Formula & Symmetry & Method & Density of states N(E) averaged over approximately E$_F$ ± 0.2 eV [states/eV per atom] \\
\hline
TaTiMo2P4 & Amm2 & DFT-HSE06 & 0.261 \\